Within r²SCAN, Sc5Mg2Fe2 [Cmce] is found to have an E_above_hull of 107 meV atom⁻¹, an E_coh per atom of 3.62 eV/atom, a DOS(EF) of 0.70 per eV per atom, an unrenormalized Sommerfeld coefficient γ0 of 14.76 mJ/(mol K²) and a density of 3.27 g/cm3.

Within r²SCAN, TiPd6Cu2 [C2/m, No. 12] is found to have an E_above_hull of 38 meV atom⁻¹, an E_coh per atom of 4.45 eV/atom, a DOS(EF) of 0.37 per eV per atom, an unrenormalized Sommerfeld coefficient γ0 of 7.83 mJ/(mol K²) and a density of 10.57 g/cm3.

Within r²SCAN, Ba2CuAu3Ga4 [P-4m2, No. 115] is found to have an E_above_hull of 43 meV atom⁻¹, an E_coh per atom of 3.49 eV/atom, a DOS(EF) of 0.54 per eV per atom, an unrenormalized Sommerfeld coefficient γ0 of 12.7 mJ/(mol K²), a density of 9.00 g/cm3 and a ΔEf with SOC of -0.551 eV/atom.

Within r²SCAN, W17O47 [P2/m, No. 10] is found to have an E_above_hull of 0.0 meV atom⁻¹, an E_coh per atom of 6.51 eV/atom, a DOS(EF) of 0.17 per eV per atom, an unrenormalized Sommerfeld coefficient γ0 of 25.6 mJ/(mol K²), a density of 7.49 g/cm3 and a ΔEf with SOC of -2.293 eV/atom.